First-principles data

Q: What does HSE06 give for Ca on Ga's site next to interstitial Ga in beta-Ga2O3 (C2/m)?
A: The total magnetization for charge state q = +2 is 0 μ_B and the total magnetization for charge state q = 0 is 0 μ_B.

Task: estimate the r2SCAN+rVV10 result for Tl3Ac2NpTe6 (C2/m, monoclinic).
Answer: nearest-neighbour bond length d(Np–Te) 3.19 Å, nearest-neighbour bond length d(Ac–Te) 3.32 Å and nearest-neighbour bond length d(Tl–Te) 3.45 Å

Q: What does r2SCAN give for La2Ni12P7 (P-6, hexagonal)?
A: The number of electrons in occupied 5d states per La atom is 2.6, the number of electrons in occupied 4f states per La atom is 0.2, the lanthanum 4f band centre (filled states only, Fermi level at zero) is -2.50 eV, the number of electrons in occupied 3d states per Ni atom is 8.9, the nickel 3d band centre (filled states only, Fermi level at zero) is -2.30 eV and the number of electrons in occupied 3p states per P atom is 3.8.

Task: estimate the r2SCAN result for KNaSn2F6 (R3, rhombohedral).
Answer: splitting of the top two valence bands 0.31 eV

Q: What does HSE06 + SOC give for electrons in ScAlCO (R-3m, rhombohedral)?
A: The peak thermoelectric power factor per relaxation time at 300 K is 20 ×10¹⁰ W/(m K² s), the peak thermoelectric power factor per relaxation time at 600 K is 44 ×10¹⁰ W/(m K² s) and the peak thermoelectric power factor per relaxation time at 900 K is 66 ×10¹⁰ W/(m K² s).

Task: estimate the r2SCAN+rVV10 result for C4H4O2N2 (P-1, triclinic).
Answer: electron effective mass m* 3.80 m0

Task: estimate the r2SCAN result for SrAg6Sb2 (P4/mmm, tetragonal).
Answer: 4d-projected local density of states at the Fermi level per eV per strontium atom 0.24, 4d-projected local density of states at the Fermi level per eV per silver atom 0.048, 5s-projected local density of states at the Fermi level per eV per antimony atom 0.043 and 5p-projected local density of states at the Fermi level per eV per antimony atom 0.53

Q: What does r2SCAN+rVV10 give for Cs2TlPaS4 (P2/m, monoclinic)?
A: The ΔHf is -1.5 eV/atom.